When Ba4Ir3O10 in P21/c is calculated with r2SCAN, the E_f is -1.97 eV per atom.
When titanium dioxide (110) (P42/mnm) on a titanium cobalt antimonide (110) (F-43m) substrate is calculated with r2SCAN+rVV10, the work of separation is 1.24 J/m², the shortest interfacial contact distance is 1.96 Å and the interface dipole barrier is 0.72 eV.
We ran r2SCAN on Ti4Nb2In3 in C2/m and found that its plasma energy is 1.89 eV, its root-mean-square Fermi velocity is 1.95 ×10⁵ m/s, its ρ·λ is 29.3 ×10⁻¹⁶ Ω m², its minimum plasma energy ħω_p is 1.46 eV, its ω_p,max is 2.38 eV and its ρλ along the most favorable axis is 19.7 ×10⁻¹⁶ Ω m².
When Y2Zn16Al in R3m is calculated with r2SCAN, the E_f is -0.28 eV per atom.
When YZnSn in P63/mmc is calculated with r2SCAN, the lattice vibrational free energy at 50 K is 24 meV atom⁻¹, the lattice vibrational free energy at 100 K is 19 meV atom⁻¹, the lattice vibrational free energy at 200 K is -4 meV atom⁻¹, the lattice vibrational free energy at 298 K is -38 meV atom⁻¹, the lattice vibrational free energy at 600 K is -188 meV atom⁻¹ and the lattice vibrational free energy at 1000 K is -446 meV atom⁻¹.
We ran r2SCAN with HSE06 band edges on interstitial H in thortveitite (Sc2Si2O7) in C2/m (in the growth that favours it most) and found that its E_form (E_F at midgap) is 1.11 eV.
We ran r2SCAN+rVV10 on POF in Pna21 and found that its DOS effective mass m_d* of the conduction band is 1.2 m0, its effective density of states in the conduction band at 300 K is 3.4e+19 cm⁻³, its ΔE to next CB is 0.22 eV, its hole effective mass is 1.1 m0, its m*_DOS,h is 1.6 m0 and its VB effective density of states at 300 K is 4.9e+19 cm⁻³.
When C15H14N2O2S in P-1 is calculated with r2SCAN+rVV10, the average atomic basin volume of carbon from Bader analysis is 10.2 Å3, the average atomic basin volume of hydrogen from Bader analysis is 6.1 Å3, the average atomic basin volume of oxygen from Bader analysis is 15.9 Å3, the average atomic basin volume of nitrogen from Bader analysis is 13.3 Å3 and the average atomic basin volume of sulfur from Bader analysis is 32.1 Å3.
We ran r2SCAN with spin–orbit coupling on holes in BaGeN2 in Cmce and found that its Seebeck coefficient (1e+18 cm⁻³ doping, 300 K) is 590 uV/K, its Seebeck coefficient (1e+19 cm⁻³ doping, 300 K) is 392 uV/K, its Seebeck coefficient (1e+20 cm⁻³ doping, 300 K) is 203 uV/K and its Seebeck coefficient (1e+21 cm⁻³ doping, 300 K) is 73 uV/K.
We ran r2SCAN with spin–orbit coupling on Na6MnBr6Cl2 in Fm-3m and found that its MAE per unit volume is -0.0045 MJ/m³ and its E_MAE is -0.011 meV per magnetic atom.
When HfRh2Cu in Fm-3m is calculated with LDA, the E_f is -0.63 eV per atom.
When NaB6C6N12H30I in R-3 is calculated with r2SCAN+rVV10, the energy spacing of the two uppermost valence bands is 0.18 eV.
We ran r2SCAN+U on AgCr(PO4)2 in P-1 (temperature: 600 K) and found that its phonon frequency at 50% of cumulative κ_lat (grain size 100 nm) is 87 cm-1 and its phonon frequency at 90% of cumulative κ_lat (grain size 100 nm) is 309 cm-1.
When Cs2Hg2Br2I3Cl in Pm (uniaxially strained by +0.8% along [001]) is calculated with HSE06 (remark: doubtful: it relaxed to a cell whose proportions differ from the given one's by over 8%), the volume per atom is 49.0 Å3/atom.
When chalcopyrite CdSiAs2 in I-42d (at 600 K) is calculated with r2SCAN, the frequency below which phonons contribute 50% of κ_L is 31 cm-1 and the frequency below which phonons contribute 90% of κ_L is 95 cm-1.
We ran r2SCAN+rVV10 on C2/c SrSiO3(11-1) on Pnma TaVO5(100) and found that its work of separation is 0.841 J/m², its shortest interfacial contact distance is 1.94 Å and its interface dipole barrier is -0.850 eV.